Q: What does DFT (PBEsol) give for MgZrF$_{6}$ (magnesium fluorozirconate) (Fm$\bar{3}$m)?
A: The cell volume V is 510.1 Å³, the number of atoms in the cell is 32 and the volume per atom is 15.94 Å³.

Task: estimate the MACE-MPA-0 (machine-learned potential) result for Cs$_{2}$K$_{2}$OsO$_{4}$ (C2/m).
Answer: cell volume V 417.8 Å³, number of formula units Z 2 and volume per atom 23.21 Å³

Task: estimate the DFT (PBEsol) result for C14 Laves phase CaLi2 (P63/mmc).
Answer: cell volume V (Z = 4) 325.8 Å³

Q: What does DFT (PBEsol) give for Nb$_{2}$VIr$_{5}$ (Amm2)?
A: The cell volume V (Z = 2) is 233.6 Å³ and the volume per atom is 14.60 Å³.

Task: estimate the r2SCAN+U result for NiU$_{2}$O$_{6}$ (P321).
Answer: cell volume V 358.0 Å³ and number of formula units Z 3

Task: estimate the DFT (r2SCAN) result for Ru$_{7}$PtB$_{16}$ (Imm2).
Answer: cell volume V (48 atoms) 435.8 Å³

Q: What does EAM (force field) give for ZrTiPd6 (P63/mmc)?
A: The cell volume V is 262.4 Å³, the number of formula units Z is 2 and the volume per atom is 16.40 Å³.

Q: What does r2SCAN+rVV10 give for GdRuGa3 (Pm-3m)?
A: The cell volume V is 260.9 Å³, the number of formula units Z is 3 and the volume per atom is 17.39 Å³.

Task: estimate the DFT (r2SCAN) result for Th3NbSn4Ge (P-31m).
Answer: cell volume V (Z = 2) 466.6 Å³ and volume per atom 25.92 Å³

Task: estimate the DFT (PBEsol) result for matlockite PbFCl.
Answer: cell volume V 118.6 Å³ and number of formula units Z 2

Task: estimate the DFT (PBEsol) result for BeCd$_{2}$HgS$_{4}$ (Pmm2).
Answer: cell volume V 174.2 Å³ and number of atoms in the cell 8

Q: What does DFT (r2SCAN) give for Fe8GaGe2 (Immm)?
A: The cell volume V (22 atoms) is 282.5 Å³.

Q: What does DFT (r2SCAN) give for GdCd$_{4}$In (F$\bar{4}$3m)?
A: The cell volume V is 577.2 Å³ and the number of atoms in the cell is 24.

Task: estimate the DFT (PBEsol) result for Ti$_{2}$ZrGeO$_{8}$ (I$\bar{4}$2m).
Answer: cell volume V (Z = 2) 240.4 Å³

Q: What does optPBE-vdW give for MgY$_{2}$Sc (P4/mmm)?
A: The cell volume V is 112.5 Å³, the number of formula units Z is 1 and the volume per atom is 28.13 Å³.

Task: estimate the DFT (r2SCAN) result for corundum-type In2O3 (R-3c).
Answer: cell volume V (hexagonal axes) 382.5 Å³ and number of formula units Z 6